DFT results

r2SCAN run on tetragonal KBaHgSb (P4/nmm) finished: unit cell volume = 294.5 Å³, number of atoms in the cell = 8, volume per atom = 36.81 Å³
LDA run on hexagonal ScIn₃C₃ (P6̄m2) finished: unit-cell volume (7 atoms) = 119.1 Å³
r2SCAN run on rhombohedral silver orthovanadate (Ag₃VO₄) (R3̄) finished: conventional cell volume (hexagonal axes) = 669.1 Å³, number of formula units Z = 6, volume per atom = 13.94 Å³
r2SCAN+rVV10 run on rhombohedral GdTi₃Te₆ (R3̄) finished: volume of the conventional unit cell (hexagonal axes) = 870.0 Å³, number of atoms in the cell = 30, volume per atom = 29.00 Å³
r2SCAN+rVV10 run on monoclinic lanthanum dititanate (La₂Ti₂O₇) (P2₁) finished: conventional cell volume = 554.0 Å³, number of atoms in the cell = 44
PBEsol run on tetragonal OsGaTl (I4mm) finished: cell volume (Z = 2) = 104.1 Å³
rigid-ion Morse (force field) run on trigonal SnSi₃O₈ (P3) finished: unit cell volume = 221.9 Å³, number of formula units Z = 1
LDA run on rhombohedral SnCdSeTe (R3m) finished: unit cell volume (hexagonal axes, 12 atoms) = 363.8 Å³, volume per atom = 30.32 Å³
RPBE run on hexagonal TeP₂ (P6₃/mmc) finished: unit cell volume = 163.2 Å³, number of formula units Z = 2, volume per atom = 27.19 Å³
PBEsol run on orthorhombic Ca₂Y₂AgAuTe₆ (Amm2) finished: unit cell volume = 673.9 Å³, number of atoms in the cell = 24, volume per atom = 28.08 Å³
r2SCAN run on rhombohedral MoCuAl₁₀ (R3̄) finished: unit cell volume (hexagonal axes) = 547.6 Å³, number of atoms in the cell = 36, volume per atom = 15.21 Å³
PBEsol run on rhombohedral Au₂PSe (R3̄m) finished: cell volume V (hexagonal axes, 12 atoms) = 218.1 Å³
PBE run on orthorhombic ordered Mg₀.₂₅Cd₀.₃₇₅Hg₀.₃₇₅S (P222) finished: unit cell volume = 409.7 Å³, number of atoms in the cell = 16, volume per atom = 25.60 Å³
PET-OMat-S (machine-learned potential) run on rhombohedral metallic rhodium (Rh) (R3̄m) finished: unit cell volume (hexagonal axes) = 126.6 Å³, number of atoms in the cell = 9, volume per atom = 14.07 Å³
r2SCAN+rVV10 run on trigonal KSr₃Cu₃Si₅ (P3m1) finished: cell volume (12 atoms) = 276.6 Å³
PBE run on orthorhombic SrNiSi₂ (Cmcm) finished: cell volume V = 296.0 Å³, number of atoms in the cell = 16, volume per atom = 18.50 Å³